DFT results

| Compound | Symmetry | System | Theory | Remark | Result |
|---|---|---|---|---|---|
| Ba3Au2Al9 | Immm | - | DFT-r2SCAN | - | volume-specific absorption cross-section σ_abs/V of a small sphere in H₂O (400–700 nm) 14 μm²/μm³; volume-specific absorption cross-section σ_abs/V of a small sphere in H₂O (700–1350 nm) 5.3 μm²/μm³ |
| K3GdAs2S8 | C2/c | - | DFT-HSE06 | - | theoretical band gap 2.8 eV |
| manganese ditelluride | Fd-3m | - | DFT (LDA) | doubtful: differences from other cells or methods may come from unequal k-meshes, smearings or other settings | spin polarization around the Fermi energy -4.56 % |
| (100) AuIn2 surface | P21/m | terminated by In over In, Au, Au, In, In, In, In and Au | DFT-r2SCAN | - | shift of the outer In atoms toward the vacuum, relative to the slab midplane -0.56 angstrom |
| BaSr5Ga6 | Cm | - | DFT-r2SCAN | - | volume per atom 35 Å^3/atom |
| Ba7PtAu3 | Cm | - | DFT-r2SCAN | - | Ba 5d projected DOS at the Fermi level (states/eV per Ba atom) 0.84; Pt 5d projected DOS at the Fermi level (states/eV per Pt atom) 0.081; Au 5d projected DOS at the Fermi level (states/eV per Au atom) 0.033 |
| (010) Sr2HfS4 surface | Pbam | terminated by Sr over S, from the bulk band edges | DFT-HSE06 | - | surface ionization potential (IP) 5.5 eV |
| KAcTe2 | R-3m | - | r²SCAN+rVV10 | - | normalized first moment of the occupied Te 5s projected density of states about the VBM -9.42 eV; 5p orbital population per Te atom (occupied states) 4.7; normalized first moment of the occupied Te 5p projected density of states about the VBM -1.04 eV |